Task: estimate the r2SCAN+U result for a (1 1 0)-oriented gamma-cobalt metavanadate surface in P-1 (O termination above a half-occupied layer of O, O, V and V2O2).
Answer: theoretical gap at face 1.90 eV

Task: estimate the r²SCAN result for a (1 0 2)-oriented orthorhombic Pr6N3S4Br surface in Pnma (S termination above 2 Pr) (remark: 4f levels left out).
Answer: theoretical gap at face 0.18 eV

Q: What does r2SCAN+U give for a (0 0 1)-oriented tetragonal CsMnF4 surface in P4/n (a half-occupied layer of Cs termination above Cs)?
A: The theoretical gap at face is 1.89 eV.

Task: estimate the r2SCAN+rVV10 result for a (1 0 2)-oriented triclinic C16H12NiO12 surface in P-1 (H termination above a half-occupied layer of H, O, O and CO2).
Answer: theoretical gap at face 1.78 eV

Q: What does r2SCAN+rVV10 give for a (0 1 0)-oriented monoclinic ZnSnSbP surface in Cc (SnSb termination above P)?
A: The theoretical gap at face is 0.36 eV.

Task: estimate the r²SCAN result for a (0 0 1)-oriented monoclinic Cd2Ge2AsP3 surface in C2 (a half-occupied layer of As termination above Cd).
Answer: theoretical gap at face 0.77 eV

Task: estimate the r2SCAN+U result for a (0 0 1)-oriented triclinic SrCr2(P2O7)2 surface in P-1 (a half-occupied layer of SrCr termination above O).
Answer: theoretical gap at face 1.74 eV

Task: estimate the r²SCAN result for a (1 0 0)-oriented monoclinic BaSnO2 surface in P21/c (O termination above Sn and O).
Answer: theoretical gap at face 1.70 eV

Q: What does r2SCAN+rVV10 give for the (101) surface of Rb2WS4 in Pnma (ending in Rb over 2 S and S)?
A: The theoretical gap at face is 1.99 eV.

Q: What does r²SCAN give for the (0001) facet of boron subarsenide (B6As) (3 B termination above As)?
A: The theoretical gap at face is 1.67 eV.

Q: What does r²SCAN give for a (11-20)-oriented 10H-zinc sulfide surface (ZnS termination above ZnS)?
A: The theoretical gap at face is 2.72 eV.

Task: estimate the r2SCAN+rVV10 result for a (1 0 0)-oriented monoclinic Cd2Ge2As3P surface in C2 (a half-occupied layer of As termination above CdGe).
Answer: theoretical gap at face 0.44 eV

Task: estimate the r2SCAN+rVV10 result for the (02-21) surface of Te in R-3 (ending in Te over Te and Te).
Answer: theoretical gap at face 0.59 eV

Q: What does r²SCAN give for a (1 1 0)-oriented orthorhombic Ca2TiO4 surface in Pnma (2 O termination above TiO)?
A: The theoretical gap at face is 2.49 eV.

Task: estimate the r2SCAN+rVV10 result for a (1 0 0)-oriented orthorhombic Sr5As4 surface in Cmce (As termination above 2 Sr).
Answer: theoretical gap at face 0.67 eV

Q: What does r²SCAN give for a (1 0 0)-oriented tetragonal Sr5Co2N4 surface in P4/ncc (a half-occupied layer of Sr termination above SrN)?
A: The theoretical gap at face is 0.42 eV.